First-principles data

crystal & space group & theory & result \\
\hline
cubic Zr$_{3}$Sc & #221 & PBE & unit-cell volume 93.02 Å³; number of atoms in the cell 4 \\
orthorhombic Sc$_{3}$PtGaAl$_{2}$Ge$_{2}$ & #38 & r2SCAN & unit-cell volume 314.1 Å³; number of formula units Z 2; volume per atom 17.45 Å³ \\
monoclinic MgAg$_{2}$Zn$_{6}$ & #12 & PBEsol & unit-cell volume (Z = 2) 270.8 Å³ \\
tetragonal IrCuSn$_{4}$ & #123 & PET-OMat-S (machine-learned potential) & unit-cell volume (6 atoms) 133.7 Å³; volume per atom 22.29 Å³ \\
Rb3Co2O5 & Ama2 & r2SCAN+U & unit-cell volume (40 atoms) 793.6 Å³ \\
cubic ZrPtSi & #216 & PET-OMAD-S (machine-learned potential) & unit-cell volume 224.1 Å³; number of formula units Z 4; volume per atom 18.68 Å³ \\
CuTe & P-3m1 & r2SCAN & unit-cell volume (Z = 2) 98.16 Å³ \\
tetragonal iron mononitride & #139 & r2SCAN & unit-cell volume 35.72 Å³; number of formula units Z 2 \\
rock salt germanium selenide & - & BLYP & unit-cell volume 196.4 Å³; number of atoms in the cell 8 \\
monoclinic CuBiO$_{2}$ & #12 & MACE-MPA-0 (machine-learned potential) & unit-cell volume (16 atoms) 280.3 Å³ \\
rhombohedral scandium aluminate & #161 & SevenNet-l3i5 (machine-learned potential) & unit-cell volume (hexagonal axes) 301.5 Å³; number of atoms in the cell 30; volume per atom 10.05 Å³ \\
tetragonal Sc$_{2}$RuRhCo$_{4}$C$_{2}$ & #139 & PET-OMat-S (machine-learned potential) & unit-cell volume 238.9 Å³; number of formula units Z 2 \\
YCu2Al & R-3m & r2SCAN & unit-cell volume (hexagonal axes, 12 atoms) 209.5 Å³ \\
orthorhombic Nb$_{15}$PbB$_{16}$ & #35 & r2SCAN & unit-cell volume 743.0 Å³; number of formula units Z 2 \\
monoclinic ordered Al$_{0.75}$Ga$_{0.25}$SnTe & #6 & rVV10 & unit-cell volume 405.1 Å³; number of atoms in the cell 12 \\
tetragonal YCo$_{2}$Si$_{2}$ & #139 & PBEsol & unit-cell volume (Z = 2) 142.1 Å³ \\